DFT results

r²SCAN gives V6CN3 (R3) a calculated bandgap of 0.0 eV. r²SCANh predicts that AgNO3 (R-3c) (+4.5% shear strain between [0001] and [11-20]) has a calculated bandgap of 3.0 eV. TPSS predicts that MgCdS2 (I-42d) has a calculated bandgap of 2.4 eV. HSE gives NiCoHfSi3 (R3m) a calculated bandgap of 0.0 eV. HSE gives Fe6Co2Sr7BaO24 (Amm2) a calculated bandgap of 0.0 eV. r²SCAN+SOC gives CuPdRhZr (Pmmm) a calculated bandgap of 0.0 eV. HSE predicts that SnPb3Se4(110) (P4/mmm) (d_slab = 9.1 Å) has a calculated bandgap of 0.9 eV. HSE predicts that beta-hafnium nitride chloride has a calculated bandgap of 3.2 eV. In experiments on it, the band gap is 3.5 eV (β, indirect, approximate). GW (G₀W₀@r²SCAN) gives Sc2SSe2 (C2/m) a calculated bandgap of 2.0 eV. TM predicts that Cu3K3As2 (R-3m) has a calculated bandgap of 1.1 eV. HSE predicts that VInRb2Br6 (I4/m) has a calculated bandgap of 0.4 eV. HSE gives AuTl2RbO2 (Pnnm) a calculated bandgap of 1.2 eV. HSE predicts that Hg3CdSb4As4 (R3m) has a calculated bandgap of 0.0 eV. r²SCAN predicts that Rh7Co (Fm-3m) (remark: not the ground state) has a calculated bandgap of 0.0 eV. HSE predicts that BeLi6O4 (P63mc) has a calculated bandgap of 6.8 eV. HSE predicts that BaLi2Se2 (P-3m1) (lattice parameters set to Li2BaS2 values) has a calculated bandgap of 3.3 eV.